Q: What does GFN1-xTB (tight binding) give for Ga4N3As [P3m1, no. 156]?
A: The unit cell volume is 125.2 Å³ and the number of atoms in the cell is 8.

Q: What does DFT-r2SCAN give for KEu2Mg4Ge4 [Immm, no. 71]?
A: The unit-cell volume (Z = 2) is 529.3 Å³.